## FeGaTe2 (C2/m)
r²SCAN+rVV10 results
computed E_gap: 0.0 eV

## alpha-Sn, +4.5% isotropic strain within the (001) plane
PBE results
density of states within about 0.2 eV of the Fermi energy: 0.143 states/eV per atom
energy relative to the unstrained structure: 22.49 meV atom⁻¹
direction-averaged in-plane stress σip (positive for tension): 2.054 GPa

## Br2NbSe2 (P-1), (001) face
r²SCAN+rVV10 results
surface electron affinity (semilocal DFT): 4.19 eV
surface ionization potential (semilocal DFT): 5.37 eV

## Co2IrTa (P4/mmm)
PBEsol results
Debye temperature (elastic): 453.8 K

## monoclinic GaTe, gap: HSE06, wavelength: 589, thickness: 500
r²SCAN+rVV10 results
computed Kane energy at the minimum direct band gap: 0.44 eV

## MnFe2Pt4Pd5 (Pmmm)
SevenNet-l3i5 (machine-learned potential) results
remark: without LO-TO splitting
maximum zone-center phonon frequency (no LO-TO splitting): 230 cm⁻¹

## F2GaH2N (C2/m)
r²SCAN+rVV10 results
volumetric mass density: 3.29 g/cc
energy relative to the most stable decomposition products: 47 meV atom⁻¹
E_coh: 3.96 eV atom⁻¹

## B2NP (P-4m2), -1.5% isotropic strain within the (001) plane
PET-MAD-S 1.6+D3(BJ) (machine-learned potential) results
energy relative to the unstrained structure: 5.674 meV atom⁻¹
direction-averaged in-plane stress σip (positive for tension): -7.109 GPa

## MgNiAs (F-43m)
LDA results
remark: without LO-TO splitting
maximum zone-center phonon frequency (no LO-TO splitting): 297 cm⁻¹

## Ir3Si2 (P-3m1)
r2SCAN results
magnetic moment per atom: 0.0 μB per atom

## TiSSe (R3m), sheet, 1 layer
PBE+D3(BJ) results
cleavage energy Ecl: 0.5 J m⁻²

## Li2Ca2(CO3)3 (R3)
r2SCAN results
formation enthalpy: -2.2 eV atom⁻¹

## In2K4Sb3Zn3 (P3m1)
r²SCAN+rVV10 results
atomic volume: 32 A^3/atom

## Lu3Ir2Ge3 (Cmcm)
PBE results
magnetic moment per atom: 0.0 μB per atom

## Co2InMn (Fm-3m)
r2SCAN results
remark: the magnetic order is undecided
magnetic moment per atom: 0.0 μB per atom

## S3SiTl2 (P-1)
PBE results
formation enthalpy: -0.6 eV atom⁻¹

## Os3IrB4 (P-6m2)
r2SCAN results
volumetric mass density: 16.10 g/cc
E_coh: 7.28 eV atom⁻¹
density of states at the Fermi energy: 0.237 per eV per atom

## BNaO2 (P21/c)
r²SCAN+rVV10 results
volumetric mass density: 2.71 g/cc
E_coh: 5.71 eV atom⁻¹
measured: BNaO2 (hexagonal, R-3c): density 2.464 g/cm³

## BaGaHSi (P3m1)
r²SCAN+D3 results
magnetic moment per atom: 0.0 μB per atom

## In2BP3 (I-4m2)
PET-OMAD-S (machine-learned potential) results
modulus of rigidity (Hill average): 37.27 GPa
Young's modulus (Voigt–Reuss–Hill average): 97.58 GPa
single-crystal elastic constant C11: 138.8 GPa
single-crystal elastic constant C12: 43.14 GPa
single-crystal elastic constant C13: 64.11 GPa
single-crystal elastic constant C33: 151.4 GPa

## PdTl (Pm-3m)
r2SCAN results
planar-surface αs: 35 %
plasmonic FOM (−Re ε/Im ε) at 633 nm: 0.82
reflectance at 633 nm: 69 %
luminous transmittance in daylight (10 nm film): 33 %

## CaPdTl (P-62m)
PET-OMAD, quasi-harmonic to first order, on a structure that the potential relaxed and DFT didn't results
orientationally averaged coefficient of linear thermal expansion α at 300 K from a machine-learned interatomic potential: 14.4 10⁻⁶/K
MLIP-predicted coefficient of thermal expansion αa at 300 K: 20.8 10⁻⁶/K
MLIP-predicted axial thermal expansion coefficient αb at 300 K: 20.8 10⁻⁶/K
thermal expansion coefficient along the c axis at 300 K from a machine-learned potential: 1.5 10⁻⁶/K

## Ge5N8Si (Pm), +0.5% isotropic strain within the (001) plane
HSE06@PBE results
computed minimum direct band gap: 4.067 eV

## CdSnS3 (R3m), sheet, 2 layers
PBE+D3(BJ) results
density of states within about 0.2 eV of the Fermi energy: 0.257 states/eV per atom

## HfSeTe, substitutional antimony on the selenium site in a sheet, dopant: Sb, 8.33%
PBEsol results
electron work function: 5.0 eV

## In2LiNb2Re (P4/mmm)
PBEsol results
volumetric mass density: 9.59 g/cc
density of states at the Fermi energy: 0.36 per eV per atom

## In2Th3I14 (C2)
HSE06 results
computed lowest direct bandgap: 2.88 eV

## Ba3I2O4Si (P-1)
PBE results
formation enthalpy: -2.7 eV atom⁻¹

## S5SeTi2 (Pm)
HSE06 results
magnetic moment per atom: 0.0 μB per atom

## LaCo3H (R3m)
r2SCAN results
volumetric mass density: 7.01 g/cc
E_coh: 4.22 eV atom⁻¹
density of states at the Fermi energy: 0.692 per eV per atom

## rutile TaO2 (P42/mnm)
r²SCAN, for the best-conducting or the mean polarisation results
energy ħω_pl of the lowest plasma resonance (highest-conductivity or mean polarisation): 3.44 eV

## MoSe2Te2W (P-6m2), [11-20] axis strained by +2%, remaining dimensions unchanged
HSE06@PBE results
computed minimum direct band gap: 1.192 eV